DFT results

Within r²SCAN, NdMgAl44Si14 (P4/m, no. 83) is found to have a unit-cell volume of 952.8 Å³, a number of formula units Z of 1 and a volume per atom of 15.88 Å³. Within r²SCAN, Sn2GeC3Si4 (Cm, no. 8) is found to have a unit-cell volume of 328.0 Å³ and a number of formula units Z of 2. Within r²SCAN+SOC, MgTi2Zn (P4mm, no. 99) is found to have a unit-cell volume of 69.11 Å³, a number of formula units Z of 1 and a volume per atom of 17.28 Å³. Within r²SCAN, LaZn3PbSi (P63/mmc, no. 194) is found to have a unit-cell volume of 253.4 Å³, a number of atoms in the cell of 12 and a volume per atom of 21.12 Å³. Within r²SCAN+rVV10, Pb6S2SeTe3 (Pmmm, no. 47) is found to have a unit-cell volume (Z = 1) of 370.9 Å³ and a volume per atom of 30.91 Å³. FePtAs (P-62m, no. 189) was studied in SevenNet-l3i5 (machine-learned potential), where its unit-cell volume equals 130.3 Å³ and its number of formula units Z equals 3. Within r²SCAN, SrCaIrO6 (P-31c, no. 163) is found to have a unit-cell volume (18 atoms) of 270.9 Å³. V4WRu (P4/mmm, no. 123) was studied in PBEsol, where its unit-cell volume equals 80.21 Å³ and its number of atoms in the cell equals 6. Within PBE+D3(BJ), MoSTe (P63mc, no. 186) is found to have a unit-cell volume of 121.6 Å³, a number of formula units Z of 2 and a volume per atom of 20.27 Å³. Within r²SCAN+U, Sr4La2Fe2Ga2O13 (Cmmm, no. 65) is found to have a unit-cell volume (Z = 2) of 615.9 Å³. WPt4Pd (Pmmm, no. 47) was studied in r²SCAN+rVV10, where its unit-cell volume (6 atoms) equals 90.19 Å³. NbReSe4 (Pm, no. 6) was studied in r²SCAN+D3(BJ), where its unit-cell volume (Z = 1) equals 124.8 Å³.